Simulation summary

According to r2SCAN+rVV10, C₆H₄N₂O₁₀Zn (C2/c) has a mean Bader charge (Zn) of 1.43 e, a mean Bader charge (C) of 0.75 e, a mean Bader charge (O) of -0.91 e, a mean Bader charge (N) of 0.32 e and a mean Bader charge (H) of 0.64 e. At the r2SCAN+rVV10 level, the (100) surface of Rb2AgCl3 (Pnma) (ending in Rb over Cl (out of AgCl), Rb, Cl, Ag (out of AgCl) and Cl) shows an outer atoms move out from slab middle (Rb) of -0.24 Å. According to r2SCAN+rVV10, AgMnSnTe₃ (P2₁/m) has a sizes of spin moments (with spin-orbit coupling, Mn) of 4.14 μB and a net spin moment (with spin-orbit coupling) of 4.05 μB per formula unit. At the LDA level, K₂SrSnTe₄ (I4̄2m) (-0.75% [100] uniaxial strain) shows an energy relative to the unstrained cell of 0.225 meV/atom and a uniaxial stress, positive in tension of -0.265 GPa. According to OFR2, HfRhGa (P6̄2m) (remark: doubtful) has a density of states within about 0.2 eV of the Fermi level of 0.586 states/eV per atom. According to GGA-PBEsol, AlPO₂Se₂ (P1) has a bulk modulus of 24 GPa. According to r²SCAN, Ti₃Rh (Pm3̄n) has a magnetic moment of 0.1 μB/atom. At the r²SCAN level, the (110) surface of La₅Si₃N₉ (Cmce) (terminated by a half layer of La₄N₄, with La beneath) shows a surface energy of 1.5 J/m2. At the r2SCAN+rVV10 level, cubic Si (110) with a hexagonal LiO (112̄0) overlayer shows a work of separation of 5.38 J/m², a shortest distance across of 1.64 Å and an interface dipole of -2.75 eV. According to r²SCAN, the (0001) surface of RbLuSe2 (R-3m) has a surface energy of 0.5 J/m2. According to r2SCAN+U, Sr₆Ca₂CoFe₇O₂₄ (Cmm2) has a states at the Fermi level per eV per atom of its element (Sr 4d) of 0.002, a states at the Fermi level per eV per atom of its element (Ca 3d) of 0.001, a states at the Fermi level per eV per atom of its element (Co 3d) of 0.10, a states at the Fermi level per eV per atom of its element (Fe 3d) of 0.11 and a states at the Fermi level per eV per atom of its element (O 2p) of 0.12. According to r2SCAN + spin-orbit coupling, holes in MgHfWO6 (P42nm) has a Seebeck coefficient at 600 K (doping 1e+18 per cm³) of 676 μV/K, a Seebeck coefficient at 600 K (doping 1e+19 per cm³) of 478 μV/K, a Seebeck coefficient at 600 K (doping 1e+20 per cm³) of 282 μV/K and a Seebeck coefficient at 600 K (doping 1e+21 per cm³) of 110 μV/K. According to r2SCAN+rVV10 with HSE06 band edges, a sulfur vacancy in perovskite BaZrS₃ (Wyckoff 4c, x = 0.5, y = 0.25, z = 0.56) (remark: further charges may be stable) has a transition level above valence band (+2/+1) of 1.80 eV, a transition level below conduction band (+2/+1) of 0.00 eV, a transition level above valence band (+1/0) of 1.81 eV and a transition level below conduction band (+1/0) of 0.00 eV. According to HISS, a neutral La interstitial in LaAu6Si2 (P4/mmm) (36-atom cell) has a density of states within about 0.4 eV of the Fermi level of 0.282 states/eV per atom. According to r2SCAN with HSE06 band edges, Ni on In's site in InAlN2 (I-42d) (in equilibrium with the phases into which the crystal would decompose) has a formation energy with Fermi level in mid gap of 2.75 eV. According to r²SCAN, Ca3AgGa3Si2 (P-62m) has a mean interband ε2 from 800 to 2500 nm of 25. According to r2SCAN+rVV10, Ba₄RhI₅ (C2/m) has a mean Bader charge (Ba) of 1.35 e, a mean Bader charge (Rh) of -1.64 e and a mean Bader charge (I) of -0.75 e. At the HSE level, interstitial H in AsSe2 (C2) shows a transition level above valence band (+1/-1) of 0.92 eV and a transition level below conduction band (+1/-1) of 0.85 eV. At the r²SCAN level, Y2Pt4GaAl3 (P-4m2) shows a formation energy of -1.2 eV/atom. At the r²SCAN level, Ca₂Nb₂O₇ (P1̄) shows an elastic constant (C45) of -6.6 GPa, an elastic constant (C46) of -3.3 GPa and an elastic constant (C56) of 1.2 GPa. According to r2SCAN with HSE06 band edges, a lithium dopant on a zinc site in Mg₅ZnO₆ (C2/m) (remark: further charges may be stable) has a zero phonon line (electron capture at charge 0) of 4.75 eV, a relaxation energy (electron capture at charge 0) of 1.16 eV, a mean phonon energy (electron capture at charge 0) of 68 meV, a lower bound on the Huang Rhys factor (electron capture at charge 0) of 16.9, a classical barrier to nonradiative capture (electron capture at charge 0) of 2.79 eV and an emission peak if radiative (electron capture at charge 0) of 3.59 eV. According to r²SCAN, Sr₂IrPt₃Sb₄ (P4̄m2) has a mean Bader charge (Sr) of 1.45 e, a mean Bader charge (Ir) of -0.95 e, a mean Bader charge (Pt) of -1.10 e and a mean Bader charge (Sb) of 0.33 e. At the DD-RSH-CAM level, a cobalt dopant on a zinc site in ZnTaO₃F (P1̄) (remark: further charges may be stable) shows a transition level above valence band (+3/+1) of 0.61 eV, a transition level below conduction band (+3/+1) of 7.31 eV, a transition level above valence band (+1/0) of 2.88 eV, a transition level below conduction band (+1/0) of 5.03 eV, a transition level above valence band (0/-1) of 7.38 eV and a transition level below conduction band (0/-1) of 0.53 eV. According to HSE, PdAl₂ (Fm3̄m) (+1.2% (001) biaxial strain) has a lowest optical phonon at the zone centre (negative if imaginary) of 230.7 cm⁻¹. At the r2SCAN+rVV10 with HSE06 band edges level, P-3m1 CaMg2As2(0001) on C2/c GdNbO4(22-1), fit 2 (remark: 4f levels left out) shows a valence offset (film less substrate) of 3.73 eV and a conduction offset (film less substrate) of 0.388 eV. At the r²SCAN level, RhPdB (Fdd2) shows a unscreened plasma energy of free electrons of 3.64 eV, a least unscreened plasma energy over polarisations of 3.16 eV, a lowest plasmon of 22.77 eV, a plasmonic quality −ε1/ε2 at 633 nm of 0.08, a sunlight absorbed by an opaque piece of 41 % and a daylight through a 10 nm film of 27 %. According to r²SCAN, Mg₅PdIn₂ (I4/mmm) has a resistivity times mean free path along worst axis of 11.6 ×10⁻¹⁶ Ω m². At the r²SCAN level, Ca₃Ag₂Zn₉ (Immm) shows a plasma frequency of 4.55 eV, a rms Fermi velocity of 6.35 ×10⁵ m/s, a resistivity times mean free path of 16.4 ×10⁻¹⁶ Ω m², a lowest plasma frequency of 4.14 eV, a highest plasma frequency of 5.25 eV and a resistivity times mean free path along best axis of 12.6 ×10⁻¹⁶ Ω m². At the r²SCAN level, YbAg₂Se₂ (P3̄m1) shows a formation energy of -1.0 eV/atom. At the HSE level, P on In's site in InAlP2 (P-4m2) shows a zero phonon line (electron capture at charge +2) of 1.19 eV, a relaxation energy (electron capture at charge +2) of 0.27 eV, a mean phonon energy (electron capture at charge +2) of 35 meV, a lower bound on the Huang Rhys factor (electron capture at charge +2) of 7.6, a classical barrier to nonradiative capture (electron capture at charge +2) of 0.80 eV and an emission peak if radiative (electron capture at charge +2) of 0.92 eV. At the r2SCAN+rVV10 with HSE06 band edges level, a native sulfur interstitial in SrAu₂S₂ (I4₁/amd) (optimal growth conditions for forming the defect) (remark: further charges may be stable) shows a formation energy with Fermi level in mid gap of 1.27 eV. At the r2SCAN+U level, CsCe₂Br₆ (P3̄1m) shows a field gradient Vzz (Cs) of -0.71 ×10²¹ V/m², a field gradient's asymmetry (Cs) of 0.28, a quadrupole coupling size (Cs) of 0.059 MHz, a highest NQR line (Cs) of 0.013 MHz, a field gradient Vzz (Br) of -5.75 ×10²¹ V/m² and a field gradient's asymmetry (Br) of 0.19.